r2SCAN gives TiPd4Cu (C2/m) (remark: metallic, and in good metals electrons carry most of the heat) a K/G of 3.26, a longitudinal sound velocity of 4.94 km s⁻¹, a shear wave velocity of 2.31 km s⁻¹, an average sound velocity of 2.60 km s⁻¹, a T_Debye of 318 K and a theoretical minimum κL of 0.90 W/m-K. r2SCAN predicts that rhombohedral Sc8CP3S4 (R-3m) (remark: metallic, and in good metals electrons carry most of the heat) has a K/G of 1.40, a longitudinal sound velocity of 7.76 km s⁻¹, a shear wave velocity of 4.70 km s⁻¹, an average sound velocity of 5.19 km s⁻¹, a T_Debye of 594 K and a theoretical minimum κL of 1.4 W/m-K.